First-principles data

r2SCAN+rVV10 run on BNH glass (atomic ratio B:N:H = 46:46:8, ρ = 2.595 g/cm³) (remark: a learned potential made the glass) finished: harmonic specific heat at 100 K = 0.138 J/(g K), harmonic specific heat at 150 K = 0.305 J/(g K), harmonic specific heat at 200 K = 0.493 J/(g K), harmonic specific heat at 250 K = 0.681 J/(g K), harmonic specific heat at 300 K = 0.858 J/(g K), harmonic specific heat at 400 K = 1.16 J/(g K)
r2SCAN+rVV10 run on silicon aluminum calcium oxynitride glass (Si0.6Al0.23Ca0.17O0.543N0.781) (remark: a learned potential made the glass) finished: harmonic specific heat at 500 K = 0.941 J/(g K), harmonic specific heat at 600 K = 1.00 J/(g K)
r2SCAN+rVV10 run on Ti0.5Hf0.3La0.2O1.9 glass (remark: a learned potential made the glass) finished: harmonic specific heat at 100 K = 0.162 J/(g K), harmonic specific heat at 150 K = 0.248 J/(g K), harmonic specific heat at 200 K = 0.316 J/(g K), harmonic specific heat at 250 K = 0.366 J/(g K), harmonic specific heat at 300 K = 0.403 J/(g K), harmonic specific heat at 400 K = 0.449 J/(g K)
r²SCAN run on Co0.74Fe0.15Hf0.11 glass (remark: a learned potential made the glass) finished: harmonic specific heat at 500 K = 0.339 J/(g K), harmonic specific heat at 600 K = 0.342 J/(g K)